DFT (PBEsol) gives HfVTi$_{2}$N$_{4}$ (hafnium vanadium titanium nitride) in Cmmm a unit cell volume of 154.2 Å³ and a number of atoms in the cell of 16. r2SCAN+rVV10 gives TlInBr$_{2}$ (thallium indium bromide) in Pmmn a unit cell volume of 257.3 Å³ and a number of atoms in the cell of 8. r2SCAN meta-GGA predicts that Na$_{8}$Te$_{3}$F$_{2}$ in I$\bar{4}$m2 has a unit cell volume of 592.8 Å³ and a number of formula units Z of 2. MEAM (force field) predicts that PdNi2 in P63/mmc has a unit cell volume (6 atoms) of 76.65 Å³. DFT-LDA gives PbSnSe$_{2}$ (lead tin selenide) in Amm2 a unit cell volume (8 atoms) of 206.9 Å³ and a volume per atom of 25.87 Å³. rVV10 gives EuOI in P4/nmm a unit cell volume of 150.4 Å³ and a number of atoms in the cell of 6. PET-OMAD-S (machine-learned potential) predicts that CdAgRhH$_{6}$ (cadmium silver rhodium hydride) in F$\bar{4}$3m has a unit cell volume (Z = 4) of 306.5 Å³. DFT (PBEsol) predicts that Ga$_{2}$NAs in P3m1 has a unit cell volume of 66.53 Å³, a number of atoms in the cell of 4 and a volume per atom of 16.63 Å³. rigid-ion Morse (force field) gives Al$_{4}$Si$_{3}$GeO$_{14}$ in R$\bar{3}$m a unit cell volume (hexagonal axes) of 587.9 Å³, a number of formula units Z of 3 and a volume per atom of 8.907 Å³. DFT-LDA predicts that YSrNO in P4/mmm has a unit cell volume of 60.75 Å³ and a number of formula units Z of 1. r2SCAN meta-GGA predicts that InBiO$_{4}$ (indium bismuth oxide) in P2/c has a unit cell volume (12 atoms) of 156.7 Å³. r2SCAN+D3(BJ) predicts that VMoN$_{2}$ (vanadium molybdenum nitride) in P$\bar{6}$m2 has a unit cell volume (Z = 1) of 36.82 Å³. r2SCAN meta-GGA gives intermetallic RuPtGa$_{2}$ in Fm$\bar{3}$m a unit cell volume of 223.8 Å³ and a number of formula units Z of 4. r2SCAN+rVV10 predicts that ZnCuNiLiSb$_{2}$ in P4/nmm has a unit cell volume of 201.4 Å³ and a number of atoms in the cell of 12. PET-OMat-S (machine-learned potential) gives In6Te4SeS3 in P1 a unit cell volume of 392.1 Å³ and a number of formula units Z of 1. DFT (PBEsol) gives TaAs$_{2}$ (tantalum arsenide) in I4/mmm a unit cell volume of 98.05 Å³, a number of formula units Z of 2 and a volume per atom of 16.34 Å³. GFN1-xTB (tight binding) predicts that ordered Hf$_{0.25}$Ti$_{0.75}$O$_{2}$ in P2/m has a unit cell volume of 117.2 Å³ and a number of atoms in the cell of 12. r2SCAN meta-GGA gives low cristobalite (SiO$_{2}$) a unit cell volume of 171.8 Å³ and a number of formula units Z of 4. r2SCAN meta-GGA predicts that K7Ni4S2Cl6 in Cmmm has a unit cell volume (Z = 2) of 847.4 Å³. DFT (PBE) gives Mn6IrAu in P-6m2 a unit cell volume of 96.98 Å³ and a number of formula units Z of 1. MACE-MPA-0 (machine-learned potential) predicts that Si$_{4}$C$_{3}$Sn in P3m1 has a unit cell volume (Z = 1) of 106.9 Å³ and a volume per atom of 13.37 Å³. MACE-MPA-0 (machine-learned potential) gives IrGe (iridium germanide) in P2$_{1}$3 a unit cell volume of 117.4 Å³ and a number of atoms in the cell of 8. r2SCAN+rVV10 gives KNbCl6 in R3 a unit cell volume (hexagonal axes, 24 atoms) of 691.0 Å³ and a volume per atom of 28.79 Å³. r2SCAN meta-GGA predicts that Ba8RhPtAg2 in P2/m has a unit cell volume (12 atoms) of 562.9 Å³. DFT (PBE) gives SnGe3SeSTe2 in Pm, monoclinic a unit cell volume of 215.6 Å³, a number of formula units Z of 1 and a volume per atom of 26.95 Å³. r2SCAN+rVV10 predicts that FeOCl-type TiNI has a unit cell volume of 124.9 Å³ and a number of atoms in the cell of 6. HSE06+D3 gives C$_{5}$H$_{10}$N$_{2}$Se$_{2}$ in C2/c a unit cell volume (76 atoms) of 759.3 Å³. MEAM (force field) predicts that intermetallic CoNiAl$_{2}$ in P2$_{1}$ has a unit cell volume (Z = 2) of 99.72 Å³. SevenNet-l3i5 (machine-learned potential) gives intermetallic Ni$_{6}$CoAl in P4/mmm a unit cell volume of 88.35 Å³, a number of atoms in the cell of 8 and a volume per atom of 11.04 Å³. r2SCAN+rVV10 gives kalsilite AlKSiO$_{4}$ in P31c a unit cell volume of 198.5 Å³ and a number of atoms in the cell of 14. HSE06 hybrid DFT gives WSi$_{3}$C$_{4}$ in Amm2 a unit cell volume (Z = 2) of 176.5 Å³. HSE06 hybrid DFT gives intermetallic FeIrMnGa in F$\bar{4}$3m (remark: doubtful) a unit cell volume (Z = 4) of 225.9 Å³.